First-principles data

Within r2SCAN, Y in place of Mo at the interface of MoSi2(110) on Si(001) (1.12×10¹⁴ per cm²) (remark: another sort of site lies lower; an idealized interface; this method failed its lab check) is found to have a relative energy of an interstitial in bulk silicon (main interface site as zero) of 2.85 eV, an energy change on moving the impurity from the main interface site to the Si site in the first atomic layer of MoSi₂ of -1.45 eV, a ΔE_site (Si-substitutional, at interface, main interface site = 0) of -1.37 eV, a site energy when replacing molybdenum in the second atomic layer of MoSi₂, with the main interface site taken as zero of 0.00 eV and a ΔE (substituting for Mo in bulk MoSi₂, relative to the main interface site) of 2.50 eV.

Al in place of Ge or Si at the interface of C49-TiSi2(010) on Si0.5Ge0.5(001) (1.62×10¹⁴ per cm²) was studied in r2SCAN (remark: a nearly equal site gives another shift; an idealized interface; this method failed its lab check), where its ΔE (substituting for Ge in bulk Si₀.₅Ge₀.₅, relative to the main interface site) equals 0.94 eV, its ΔE (substituting for Si in bulk Si₀.₅Ge₀.₅, relative to the main interface site) equals 0.90 eV, its ΔE (replacing Si in Si₀.₅Ge₀.₅ atomic layer 6, with respect to the main interface site) equals 0.81 eV, its energy relative to the main interface site (Si site, third atomic layer of Si₀.₅Ge₀.₅) equals 0.49 eV, its energy change on moving the impurity from the main interface site to the Si site in the first atomic layer of Si₀.₅Ge₀.₅ equals 0.02 eV and its energy change on moving the impurity from the main interface site to the Ge site in the first atomic layer of Si₀.₅Ge₀.₅ equals 0.00 eV.

Within r2SCAN, NiSi₂(111)/Si(111) interface (type A) with Zr substituted for Ni (1.95·10¹⁴ at./cm²) (remark: another sort of site lies lower; an idealized interface; this method failed its lab check) is found to have a relative energy of an interstitial in bulk silicon (main interface site as zero) of 1.12 eV, an energy difference ΔE for Si-site substitution in bulk-like Si, measured from the main interface site of 0.97 eV, an E(interstitial at interface) − E(main interface site) of -0.89 eV, a site energy when replacing nickel in the second atomic layer of NiSi₂, with the main interface site taken as zero of 0.00 eV, an energy relative to the main interface site (Si site, third atomic layer of NiSi₂) of -0.86 eV and a ΔE (substituting for Si in bulk NiSi₂, relative to the main interface site) of -1.05 eV.

Within r2SCAN, Ge in place of Al or Ga at the interface of Al0.25Ga0.75N on GaN(0001) (2.85×10¹⁴ per cm²) is found to have a ΔE (substituting for Al in bulk Al₀.₂₅Ga₀.₇₅N, relative to the main interface site) of 0.03 eV.

Within HSE06, substitutional La on the Ti site at the Ti₃SiC₂(0001)/4H-SiC(0001) interface (3.05·10¹⁴ at./cm²) (remark: a lone dopant may differ; an idealized interface; the same calculation in r2SCAN failed its lab check on Si and Ge) is found to have an energy change on moving the impurity from the main interface site to the Ti site in the first atomic layer of Ti₃SiC₂ of 0.00 eV and a ΔE (substituting for Ti in bulk Ti₃SiC₂, relative to the main interface site) of -0.46 eV.